Computed values

HgI4 [C222] by r2SCAN+rVV10, for the best-conducting or the mean polarisation => photon energy at which the imaginary part of the interband dielectric function reaches 1 (highest-conductivity polarization or polarization average) 2.16 eV
AuCaO6Pb2 [Cmmm] by r2SCAN, for the best-conducting or the mean polarisation => photon energy at which the imaginary part of the interband dielectric function reaches 1 (highest-conductivity polarization or polarization average) 0.32 eV, lowest plasmon excitation energy (polarization-averaged or polarized along the best-conducting direction) 1.39 eV